When Y₂O₂(CO₃) in Cmcm is calculated with r²SCAN, the √⟨u²⟩ per Cartesian component for Y at 298 K is 0.068 Å, the √⟨u²⟩ per Cartesian component for C at 298 K is 0.078 Å and the √⟨u²⟩ per Cartesian component for O at 298 K is 0.091 Å.
We ran r²SCAN on CoGe₂ (cobalt germanide) in Cmce and found that its √⟨u²⟩ per Cartesian component for Co at 298 K is 0.070 Å and its √⟨u²⟩ per Cartesian component for Ge at 298 K is 0.073 Å.
When V4AlC3 MAX phase in P63/mmc is calculated with r²SCAN, the √⟨u²⟩ per Cartesian component for V at 298 K is 0.050 Å, the √⟨u²⟩ per Cartesian component for Al at 298 K is 0.072 Å and the √⟨u²⟩ per Cartesian component for C at 298 K is 0.056 Å.
When CaFe2PN in Cmcm is calculated with r²SCAN, the √⟨u²⟩ per Cartesian component for Ca at 298 K is 0.071 Å, the √⟨u²⟩ per Cartesian component for Fe at 298 K is 0.067 Å, the √⟨u²⟩ per Cartesian component for P at 298 K is 0.067 Å and the √⟨u²⟩ per Cartesian component for N at 298 K is 0.071 Å.
When Ca5SnTe6 in C2/m is calculated with r2SCAN+rVV10, the √⟨u²⟩ per Cartesian component for Ca at 298 K is 0.114 Å, the √⟨u²⟩ per Cartesian component for Sn at 298 K is 0.123 Å and the √⟨u²⟩ per Cartesian component for Te at 298 K is 0.106 Å.
When YRh3Si2 in Imma is calculated with r²SCAN, the √⟨u²⟩ per Cartesian component for Y at 298 K is 0.084 Å, the √⟨u²⟩ per Cartesian component for Rh at 298 K is 0.072 Å and the √⟨u²⟩ per Cartesian component for Si at 298 K is 0.073 Å.
When K6CdTe4 in P63mc is calculated with r2SCAN+rVV10, the √⟨u²⟩ per Cartesian component for K at 298 K is 0.187 Å, the √⟨u²⟩ per Cartesian component for Cd at 298 K is 0.150 Å and the √⟨u²⟩ per Cartesian component for Te at 298 K is 0.157 Å.
We ran r²SCAN on K3Cr11S18 in C2/m and found that its √⟨u²⟩ per Cartesian component for K at 298 K is 0.159 Å, its √⟨u²⟩ per Cartesian component for Cr at 298 K is 0.075 Å and its √⟨u²⟩ per Cartesian component for S at 298 K is 0.080 Å.
We ran r2SCAN+rVV10 on PbVO₃Cl in Pnma and found that its √⟨u²⟩ per Cartesian component for Pb at 298 K is 0.125 Å, its √⟨u²⟩ per Cartesian component for V at 298 K is 0.087 Å, its √⟨u²⟩ per Cartesian component for O at 298 K is 0.109 Å and its √⟨u²⟩ per Cartesian component for Cl at 298 K is 0.113 Å.
When LiMnFeF₆ (lithium manganese iron fluoride) in P321 is calculated with r2SCAN+U, the √⟨u²⟩ per Cartesian component for Li at 298 K is 0.134 Å, the √⟨u²⟩ per Cartesian component for Mn at 298 K is 0.093 Å, the √⟨u²⟩ per Cartesian component for Fe at 298 K is 0.088 Å and the √⟨u²⟩ per Cartesian component for F at 298 K is 0.112 Å.
When BaNd2MnS5 in I4/mcm is calculated with r²SCAN, the √⟨u²⟩ per Cartesian component for Ba at 298 K is 0.113 Å, the √⟨u²⟩ per Cartesian component for Nd at 298 K is 0.088 Å, the √⟨u²⟩ per Cartesian component for Mn at 298 K is 0.094 Å and the √⟨u²⟩ per Cartesian component for S at 298 K is 0.106 Å.
We ran r²SCAN on monoclinic Cu₂SiS₃ and found that its √⟨u²⟩ per Cartesian component for Cu at 298 K is 0.120 Å, its √⟨u²⟩ per Cartesian component for Si at 298 K is 0.083 Å and its √⟨u²⟩ per Cartesian component for S at 298 K is 0.089 Å.
When AgBiP₂S₆ in P1̄ is calculated with r2SCAN+rVV10, the √⟨u²⟩ per Cartesian component for Ag at 298 K is 0.183 Å, the √⟨u²⟩ per Cartesian component for Bi at 298 K is 0.126 Å, the √⟨u²⟩ per Cartesian component for P at 298 K is 0.099 Å and the √⟨u²⟩ per Cartesian component for S at 298 K is 0.116 Å.
When TlTmTe₂ (thallium thulium telluride) in R3̄m is calculated with r2SCAN+rVV10, the √⟨u²⟩ per Cartesian component for Tl at 298 K is 0.153 Å, the √⟨u²⟩ per Cartesian component for Tm at 298 K is 0.104 Å and the √⟨u²⟩ per Cartesian component for Te at 298 K is 0.104 Å.
When TiGeTe₆ in C2/m is calculated with r2SCAN+rVV10, the √⟨u²⟩ per Cartesian component for Ti at 298 K is 0.099 Å, the √⟨u²⟩ per Cartesian component for Ge at 298 K is 0.114 Å and the √⟨u²⟩ per Cartesian component for Te at 298 K is 0.122 Å.